{"formula": "SnCdCu2Te3S", "sg": "Cm", "case": "(100)-oriented surface", "xc": "r2SCAN+rVV10", "remark": "may be polar", "surface energy [J/m^2]": 0.50}
{"formula": "Ga2Pd2Ba3", "sg": "Immm", "case": "(100)-oriented surface, 6.5 Å thick film", "xc": "HSE06", "remark": "doubtful: it includes the strain energy of another functional's geometry", "surface energy [J/m^2]": 0.56}
{"formula": "AgPdSrGe2", "sg": "I-4m2", "case": "(001)-oriented surface, terminated by half a layer of Sr over Ge", "xc": "r2SCAN", "surface energy [J/m^2]": 1.07}
{"formula": "Pd7B4", "sg": "C2/c", "case": "(011)-oriented surface", "xc": "r2SCAN", "surface energy [J/m^2]": 1.51}
{"formula": "SnPdRh", "sg": "Pnma", "case": "(210)-oriented surface", "xc": "r2SCAN", "surface energy [J/m^2]": 1.33}
{"formula": "Ba3MgSb2O9", "sg": "P63/mmc", "case": "(11-20) surface", "xc": "r2SCAN", "surface energy [J/m^2]": 1.05}
{"formula": "hexagonal terbium(III) oxide", "case": "(0001)-oriented surface, 5.8 Å thick film", "xc": "PBEsol+SOC", "surface energy [J/m^2]": 0.86}
{"formula": "MnCs3Cl5", "sg": "I4/mcm", "case": "(211)-oriented surface", "xc": "r2SCAN+U+rVV10", "surface energy [J/m^2]": 0.29}
{"formula": "ZnBa2", "sg": "I4/mmm", "case": "(110)-oriented surface, 8.6 Å thick film", "xc": "HSE06", "remark": "doubtful: it includes the strain energy of another functional's geometry", "surface energy [J/m^2]": 0.37}
{"formula": "alpha-Ga5Fe6", "case": "(110)-oriented surface, terminated by half a layer of Fe over FeGa", "xc": "r2SCAN", "surface energy [J/m^2]": 1.85}
{"formula": "Be3Sc2C3", "sg": "P6_3/mmc", "case": "(10-10)-oriented surface", "xc": "r2SCAN", "surface energy [J/m^2]": 2.27}
{"formula": "BaNb2O6 (barium metaniobate)", "sg": "Pmma", "case": "(100)-oriented surface, terminated by half a layer of BaO over O", "xc": "r2SCAN", "surface energy [J/m^2]": 0.68}
{"formula": "Ag3Sc", "sg": "I4/mmm", "case": "(101)-oriented surface", "xc": "r2SCAN", "surface energy [J/m^2]": 1.32}
{"formula": "Mn2CuAl3", "sg": "C2/m", "case": "(11-2) surface", "xc": "r2SCAN", "surface energy [J/m^2]": 1.42}
{"formula": "Tl2Se2S", "sg": "Cmc2_1", "case": "(010)-oriented surface", "xc": "r2SCAN+rVV10", "surface energy [J/m^2]": 0.25}
{"formula": "Ga3OCl5", "sg": "P-1", "case": "(010)-oriented surface", "xc": "r2SCAN+rVV10", "surface energy [J/m^2]": 0.09}
{"formula": "CoFe2", "sg": "I4/mmm", "case": "(103)-oriented surface", "xc": "r2SCAN", "surface energy [J/m^2]": 2.68}
{"formula": "wurtzite InN", "sg": "P63mc", "case": "(10-10) surface", "xc": "r2SCAN+rVV10", "surface energy [J/m^2]": 1.64}
{"formula": "HgAuMn", "sg": "I4mm", "case": "(110)-oriented surface", "xc": "r2SCAN", "surface energy [J/m^2]": 0.70}
{"formula": "Cu13Li3", "sg": "Amm2", "case": "(211)-oriented surface", "xc": "r2SCAN", "surface energy [J/m^2]": 1.42}
{"formula": "BaAu2Al3", "sg": "C2/m", "case": "(110) surface, 4.2 Å film", "xc": "PET-OMat-S (machine-learned potential)", "surface energy [J/m^2]": 0.71}
{"formula": "Ga2Mg3P4", "sg": "C2/c", "case": "(100)-oriented surface", "xc": "r2SCAN+rVV10", "surface energy [J/m^2]": 0.57}
{"formula": "NaKPH", "sg": "P3m1", "case": "(11-20)-oriented surface, 7.4 Å thick film", "xc": "r2SCAN+D3(BJ)-ATM", "surface energy [J/m^2]": 0.48}
{"formula": "Be2CdTe3", "sg": "Cc", "case": "(101)-oriented surface", "xc": "r2SCAN+rVV10", "surface energy [J/m^2]": 0.46}
{"formula": "Cs2BaTe2O6", "sg": "R-3m", "case": "(10-11)-oriented surface", "xc": "r2SCAN", "surface energy [J/m^2]": 0.16}
{"formula": "Zn2TiMg", "sg": "P4/mmm", "case": "(001)-oriented surface, terminated by half a layer of MgTi over 2 Zn", "xc": "r2SCAN", "surface energy [J/m^2]": 1.56}
{"formula": "VRu16Ca7O48", "sg": "P-31m", "case": "(10-11)-oriented surface", "xc": "r2SCAN", "surface energy [J/m^2]": 0.87}
{"formula": "PrPd4Sb2", "sg": "P42/mnm", "case": "(201) surface", "xc": "r2SCAN", "surface energy [J/m^2]": 1.08}
{"formula": "Al3La2SrO9", "sg": "P4/mmm", "case": "(100)-oriented surface", "xc": "r2SCAN", "surface energy [J/m^2]": 1.39}
{"formula": "Sb3Se2", "sg": "C2/m", "case": "(001)-oriented surface", "xc": "r2SCAN+rVV10", "surface energy [J/m^2]": 0.27}
{"formula": "Al3Pd7", "sg": "C2/m", "case": "(110)-oriented surface, 11.6 Å thick film", "xc": "MEAM (force field)", "surface energy [J/m^2]": 1.65}
{"formula": "δ′-dititanium nitride", "case": "(001)-oriented surface", "xc": "PBEsol", "surface energy [J/m^2]": 2.18}